First-principles data

- BiSbTe3 (space group P2_1/m): r²SCAN+rVV10 electron effective mass along b 0.10 m_0, effective electron mass along c* 0.19 m_0, electron effective mass m_e* along the a direction 0.74 m_0
- FeMn3KO8 (space group Cm): r²SCAN+U electron effective mass along b 2.5 m_0, electron effective mass m_e* along the a direction 4.7 m_0
- Ti3Pr2O8Cl2 (space group Pbcn): DFT-r2SCAN electron effective mass along the c axis 5.0 m_0
- PaPm3Cs3S8 (space group R-3m): r²SCAN+rVV10 effective mass of conduction electrons within the a–b plane 0.62 m_0, electron effective mass along the c axis 0.74 m_0
- WMg2AgO6 (space group P1): DFT-r2SCAN effective electron mass at 13° to the [101] direction 1.3 m_0, effective electron mass at 17° to the [10−1] direction 2.7 m_0, conduction-band effective mass 8° off the ac-plane normal 9.3 m_0
- BiAu2Rb4P (space group Amm2): r²SCAN+rVV10 electron effective mass m_e* along the a direction 0.29 m_0, electron effective mass along b 0.56 m_0, electron effective mass along the c axis 0.81 m_0
- VSr2BaF8 (space group P2/m): r²SCAN+U m_e* at 2° from the ab-plane normal 0.52 m_0, electron effective mass along b 0.69 m_0, electron effective mass along a direction 2° from [100] 0.70 m_0
- Mo2TmSbO9 (space group C2/c): DFT-r2SCAN m_e* (17° from [001]) 1.9 m_0, electron effective mass along b 3.1 m_0, electron eff. mass (17° off the (100) normal) 3.7 m_0
- C6H12CuN2O4 (space group P21/c): r²SCAN+rVV10 electron effective mass m_e* along the a direction 17 m_0, electron effective mass along b 34 m_0
- CaSr3Po4 (space group Cmmm): r²SCAN+rVV10 electron effective mass along b 0.35 m_0, electron effective mass m_e* along the a direction 0.37 m_0, electron effective mass along the c axis 0.37 m_0
- PdRb3O2 (space group Pnnm): r²SCAN+rVV10 electron effective mass m_e* along the a direction 11 m_0, electron effective mass along the c axis 18 m_0
- LiAg2AsSe4 (space group I-4): r²SCAN+rVV10 effective mass of conduction electrons within the a–b plane 0.33 m_0, electron effective mass along the c axis 0.36 m_0